crystal	space group	method	calculated bandgap energy [eV]
NaMg2AlS4	Cm	hybrid DFT (HSE06)	2.80